First-principles data

MoZn$_2$Al (P4/mmm) / OFR2 / volume of the unit cell 56.24 Å³ / number of formula units Z 1
ZnCd$_3$Te$_4$ (P$\bar{4}$3m) / PET-MAD-S 1.6 (machine-learned potential) / unit cell volume 267.2 Å³ / number of formula units Z 1 / volume per atom 33.40 Å³